Calculations on TlSeO2F (space group P21/m) with r2SCAN+rVV10 yield a layer electron affinity of 2.43 eV, a layer thickness between outermost nuclei of 4.95 Å, a layer spacing in the crystal of 6.81 Å and a shortest contact between layers of 3.03 Å.
Calculations on CaCo2Mn4O12 (space group C2) with r2SCAN+U+rVV10 yield a layer electron affinity of 6.28 eV, a layer net moment of 12 μB per formula unit, a layer thickness between outermost nuclei of 7.39 Å, a layer spacing in the crystal of 9.97 Å and a shortest contact between layers of 2.95 Å.
Calculations on CaIF (space group P4/nmm) with r2SCAN+rVV10 yield a layer electron affinity of 2.02 eV, a layer thickness between outermost nuclei of 5.81 Å, a layer strain when freed of -0.2 %, a layer spacing in the crystal of 9.00 Å and a shortest contact between layers of 4.28 Å.
Calculations on Mn3TiO8 (space group R-3m) with r2SCAN+U+rVV10 yield a layer electron affinity of 6.35 eV, a layer net moment of 9 μB per formula unit, a layer thickness between outermost nuclei of 1.91 Å, a layer strain when freed of -0.2 %, a layer spacing in the crystal of 4.41 Å and a shortest contact between layers of 3.00 Å.
Calculations on CrSn2F6 (space group P-1) with r2SCAN+U+rVV10 yield a layer electron affinity of 2.09 eV, a layer thickness between outermost nuclei of 3.46 Å, a layer spacing in the crystal of 5.63 Å and a shortest contact between layers of 2.69 Å.